{"compound": "InBi3O", "space_group": "Pm-3m", "method": "HSE06", "remark": "doubtful", "lowest zone-center optical phonon frequency (negative if imaginary) [1/cm]": -57.93}
{"compound": "Al4Ag", "space_group": "R-3m", "system": "+1% strain applied along the [11-20] axis", "method": "PET-OMAD-S (machine-learned potential)", "lowest zone-center optical phonon frequency (negative if imaginary) [1/cm]": 73.35}
{"compound": "ZnCuAuZr", "space_group": "F-43m", "method": "PET-OMat-S (machine-learned potential)", "lowest zone-center optical phonon frequency (negative if imaginary) [1/cm]": 99.49}
{"compound": "CdHg2S2Se", "space_group": "R3m", "method": "PET-OMAD-S (machine-learned potential)", "lowest zone-center optical phonon frequency (negative if imaginary) [1/cm]": 19.21}
{"compound": "FrYSe2", "space_group": "R-3m", "system": "-1.6% uniaxial strain along [11-20]", "method": "r2SCAN", "lowest zone-center optical phonon frequency (negative if imaginary) [1/cm]": 47.10}
{"compound": "Cd5STe4", "space_group": "I-4", "system": "[001], [110] shear strain component = +1.12%", "method": "r2SCAN", "lowest zone-center optical phonon frequency (negative if imaginary) [1/cm]": 41.32}
{"compound": "B3N2As", "space_group": "R32", "method": "rev-vdW-DF2", "lowest zone-center optical phonon frequency (negative if imaginary) [1/cm]": 20.51}
{"compound": "Au2BaP4", "space_group": "I4/mmm", "method": "PET-OMat-S (machine-learned potential)", "lowest zone-center optical phonon frequency (negative if imaginary) [1/cm]": 30.47}
{"compound": "NiSe2", "space_group": "P-3m1", "method": "vdW-DF-cx", "lowest zone-center optical phonon frequency (negative if imaginary) [1/cm]": 129.8}
{"compound": "FrLaO2", "space_group": "P63/mmc", "method": "PBEsol", "lowest zone-center optical phonon frequency (negative if imaginary) [1/cm]": 31.26, "relative permittivity ε_r (electronic contribution, averaged over directions)": 4.491, "n_∞ (orientational average)": 2.119, "birefringence (n_e − n_o)": -0.074}
{"compound": "ZnK2Cs2As2", "space_group": "R-3m", "system": "constrained to the Cs2K2ZnSb2 lattice", "method": "HSE06", "lowest zone-center optical phonon frequency (negative if imaginary) [1/cm]": 31.73}
{"compound": "KIn4", "space_group": "I4/mmm", "method": "HSEsol", "lowest zone-center optical phonon frequency (negative if imaginary) [1/cm]": 41.08}
{"compound": "In2Ni3PdZr2", "space_group": "P-4m2", "method": "PBEsol", "lowest zone-center optical phonon frequency (negative if imaginary) [1/cm]": 61.76, "phonon-limited in-plane resistivity ρ_ab at 300 K [μΩ·cm]": 63.61, "300 K lattice-scattering resistivity along c [μΩ·cm]": 67.65, "electron-phonon mass enhancement parameter λ": 0.849, "electron mean free path (EMFP) at 300 K [nm]": 1.974}
{"compound": "SnCuAu2Sr", "space_group": "I-4m2", "method": "PET-MAD-S 1.6 (machine-learned potential)", "lowest zone-center optical phonon frequency (negative if imaginary) [1/cm]": 54.31}
{"compound": "SbAsO4", "space_group": "I41/a", "method": "LDA", "lowest zone-center optical phonon frequency (negative if imaginary) [1/cm]": -37.32}
{"compound": "BaCaAg2Te2F2", "space_group": "P4mm", "system": "at 3 GPa", "method": "PBEsol", "lowest zone-center optical phonon frequency (negative if imaginary) [1/cm]": 57.75, "relative permittivity ε_r (electronic contribution, averaged over directions)": 6.979, "n_∞ (orientational average)": 2.642}
{"compound": "CoTa7", "space_group": "Pm-3", "method": "SevenNet-0 (machine-learned potential)", "lowest zone-center optical phonon frequency (negative if imaginary) [1/cm]": 74.42}
{"compound": "Fr2CaZnI6", "space_group": "P-3m1", "method": "PBEsol", "lowest zone-center optical phonon frequency (negative if imaginary) [1/cm]": 20.17, "relative permittivity ε_r (electronic contribution, averaged over directions)": 4.152, "n_∞ (orientational average)": 2.038, "birefringence (n_e − n_o)": 0.002}
{"compound": "Pb2SSe", "space_group": "I41/amd", "system": "at 3 GPa", "method": "HSE06", "lowest zone-center optical phonon frequency (negative if imaginary) [1/cm]": 37.10}
{"compound": "RuPt", "space_group": "P4/mmm", "system": "+1.8% shear strain between [100] and [001]", "method": "r2SCAN", "lowest zone-center optical phonon frequency (negative if imaginary) [1/cm]": 154.4}
{"compound": "HgMgO2", "space_group": "R-3m", "method": "r2SCAN", "lowest zone-center optical phonon frequency (negative if imaginary) [1/cm]": 129.5, "lattice thermal conductivity at 300 K, averaged over x, y and z [W/(m·K)]": 22.68, "lattice thermal conductivity perpendicular to the c axis at 300 K [W/(m·K)]": 19.63, "lattice contribution to the c-axis thermal conductivity at 300 K [W/(m·K)]": 28.77, "isotropic average of the lattice thermal conductivity tensor at 300 K in the absence of isotopic disorder [W/(m·K)]": 23.22}
{"compound": "SnIn2CaO6", "space_group": "R3", "system": "pressurized to 9 GPa", "method": "PET-OMat-S (machine-learned potential)", "lowest zone-center optical phonon frequency (negative if imaginary) [1/cm]": 132.4}
{"compound": "GaTi7N2", "space_group": "Fm-3m", "method": "PBEsol", "lowest zone-center optical phonon frequency (negative if imaginary) [1/cm]": 76.67}
{"compound": "Ag2MgBaSi", "space_group": "I-4m2", "method": "HISS", "lowest zone-center optical phonon frequency (negative if imaginary) [1/cm]": 54.83}